When Ba3CaIr2O9 (P-3m1) is calculated with r²SCAN, the shear modulus is 77.3 GPa, the Young's modulus is 196 GPa, the Poisson ratio is 0.27, the density is 7.73 g/cm³, the hydrostatic bulk modulus is 142 GPa and the universal anisotropy index is 0.16.
When monoclinic magnesium chromium fluoride MgCrF5 (P21/c) is calculated with r2SCAN+U shifted to the HSE06 gap, the onset of direct absorption at 1 per μm is 5.28 eV, the calculated onset above band gap is 0.39 eV, the onset of direct absorption at 10 per μm is 8.44 eV, the direct absorption at 589 nm is 0.00 per μm and the efficiency of an ideal solar cell 0.5 μm thick by direct absorption is 0.0 %.
When monoclinic Ba4As2IBr (P2/m) is calculated with r2SCAN+rVV10 shifted to the HSE06 gap, the refractive index at 589 nm (nearly perpendicular to the ab plane) is 2.72, the refractive index at 589 nm (along b) is 2.74 and the refractive index at 589 nm (at 4° from a) is 2.75.
As measured, TmZn (Pm-3m) has a bulk modulus of 70.7 GPa (300 K). When TmZn (Pm-3m) is calculated with r²SCAN, the bulk modulus is 72 GPa.